Simulation summary

At the r2SCAN meta-GGA level, spinel CuRh₂Se₄ shows a Fermi-level DOS projected onto Cu 3d orbitals (per eV per Cu atom) of 0.54, a Fermi-level DOS projected onto Rh 4d orbitals (per eV per Rh atom) of 0.65 and a Fermi-level DOS projected onto Se 4p orbitals (per eV per Se atom) of 0.83.
According to r2SCAN meta-GGA, tetragonal K₄UO₂(PO₄)₂ [P4₂/nmc, #137] has a centre of the most intense infrared absorption band of 865 cm⁻¹, a maximum IR mode intensity of 4357 km/mol, a sum of IR intensities of 10960 km/mol and a frequency of the highest polar LO mode of 1140 cm⁻¹.